Simulation summary

Within r2SCAN meta-GGA, trigonal TiTaNb (P3m1, No. 156) is found to have a net magnetic moment μ of 0.00 Bohr magnetons per atom. Within r2SCAN meta-GGA, the (11-20) surface of Ti2AlC (R3m) (6.1 Å film) is found to have a surface energy γ of 2.48 J m⁻². MgRuO4 (P2/c) was studied in PBEsol+U, where its highest infrared-active longitudinal optical mode frequency equals 760 1/cm. Within r2SCAN+U, CrTi2F9 (C2) is found to have a valence band effective density of states Nv at room temperature of 1.2e+21 cm^-3, an energy separation to the next valence band of the same spin of 0.02 eV and a magnitude of the VBM offset between spin channels of 2.30 eV. MnFeZn4 (P4/mmm) (+1.6% uniaxial strain along [100]) was studied in HSE06 hybrid DFT, where its net magnetic moment μ equals 1.16 Bohr magnetons per atom. Within r2SCAN+rVV10, monoclinic RbAlS3 (Cc, No. 9) is found to have a shear modulus of 7.0 GPa, an elastic modulus of 18.9 GPa, a Poisson ratio of 0.34, a ρ of 2.59 g/cc, a modulus of hydrostatic compression of 17.6 GPa and a universal anisotropy index (5G_V/GR + KV/KR − 6) of 7.4. Within PBEsol on HSE06 bands + SOC, tetragonal SrCaZnN2 (I4mm, No. 107) is found to have a mean mobility of electrons over crystal directions at room temperature of 89.67 cm²/Vs, an in-plane (basal) electron mobility at room temperature of 62.84 cm²/Vs and an electron mobility parallel to c at room temperature of 143.3 cm²/Vs. orthorhombic CuZnGaSe2S (C222, No. 21) (light: 638, lifetime: 1, gap: HSE06, bands: semilocal) was studied in AMSET (on r2SCAN's bands), where its electron mobility μn in the solar cell equals 670.8 cm²/Vs and its hole mobility μp in the solar cell equals 33.7 cm²/Vs. A Se-site vacancy (V_{Se}) in tetragonal ordered CdTe0.5Se0.5 (I-42d, No. 122) was studied in DD-RSH-CAM (remark: further charges may be stable), where its ε(0/2+) − Ev equals 1.21 eV and its Ec − ε(0/2+) equals 0.67 eV. the Cd0.75Mg0.25S0.6875Te0.3125/HgZnTe (Hg content 18.75%) heterojunction (substrate: GaSb(001)) was studied in HSE06 + SOC, where its CBO (Hg0.1875Zn0.8125Te − Cd0.75Mg0.25S0.6875Te0.3125) equals 0.507 eV, its VBO (Cd0.75Mg0.25S0.6875Te0.3125 − Hg0.1875Zn0.8125Te) equals -0.699 eV, its computed energy gap of Cd0.75Mg0.25S0.6875Te0.3125 equals 1.638 eV and its computed energy gap of Hg0.1875Zn0.8125Te equals 1.446 eV. Within rev-vdW-DF2, tetragonal Cs2PdBr4 (I4/mmm, No. 139) is found to have a volume per atom of 41.0 Å³ per atom. trigonal MoPd2Au2 (P-3m1, No. 164) was studied in r2SCAN meta-GGA (remark: metallic, and in good metals electrons carry most of the heat), where its Pugh ratio (K/G) equals 6.34, its longitudinal elastic wave velocity (vl) equals 3.82 km s⁻¹, its shear sound velocity equals 1.38 km s⁻¹, its mean acoustic wave velocity equals 1.57 km s⁻¹, its characteristic Debye temperature Θ equals 185 K and its amorphous limit of the lattice thermal conductivity equals 0.57 W/m-K. Within PET-MAD-S 1.6 (machine-learned potential), tetragonal BaHgAsH (P4/nmm, No. 129) is found to have a bulk modulus K of 33 GPa. Within HSE06 hybrid DFT, a Ta-for-Al substitution (Ta_{Al}) in yttrium aluminum garnet (Y3Al5O12) (16a position with (x, y, z) = (0, 0, 0)) is found to have an ε(2−/−) − Ev of 6.25 eV and an Ec − ε(2−/−) of 0.06 eV. triclinic Ho3AuO6 (P-1, No. 2) was studied in r2SCAN shifted to the HSE06 gap, where its refractive index n (λ → ∞) equals 2.10, its ε_inf equals 4.41, its n at 589 nm equals 2.16, its birefringence in the long-wavelength limit equals 0.277, its birefringence (λ = 589 nm) equals 0.326 and its Abbe coefficient equals 25. orthorhombic Pt4Ge (Cmmm, No. 65) was studied in r2SCAN meta-GGA, where its shear modulus equals 57 GPa and its elastic modulus equals 159 GPa.